First-principles data

Q: What does r²SCAN+rVV10 with HSE06 band edges give for the orthorhombic Cs<sub>2</sub>P<sub>3</sub>(111)/InSe(0001) (P-6m2) heterojunction?
A: The valence-band offset (Cs<sub>2</sub>P<sub>3</sub> minus InSe) is 1.13 eV and the conduction-band offset (Cs<sub>2</sub>P<sub>3</sub> minus InSe) is 1.42 eV.

Q: What does r²SCAN+rVV10 with HSE06 band edges give for Fm-3m MgO(100) on Ima2 Ba2In2O5(100)?
A: The valence-band offset (MgO minus Ba<sub>2</sub>In<sub>2</sub>O<sub>5</sub>) is -2.48 eV and the conduction-band offset (MgO minus Ba<sub>2</sub>In<sub>2</sub>O<sub>5</sub>) is 2.04 eV.

Task: estimate the r²SCAN+rVV10 with HSE06 band edges result for the cubic PbS(100)/rhombohedral LaCuO<sub>2</sub>(01-12) heterojunction.
Answer: valence-band offset (PbS minus LaCuO<sub>2</sub>) 1.22 eV and conduction-band offset (PbS minus LaCuO<sub>2</sub>) -2.15 eV

Q: What does r²SCAN+rVV10 with HSE06 band edges give for the rhombohedral AlF<sub>3</sub>(01-12)/orthorhombic Ge<sub>2</sub>ON<sub>2</sub>(010) heterojunction?
A: The valence-band offset (AlF<sub>3</sub> minus Ge<sub>2</sub>ON<sub>2</sub>) is -3.47 eV and the conduction-band offset (AlF<sub>3</sub> minus Ge<sub>2</sub>ON<sub>2</sub>) is 2.82 eV.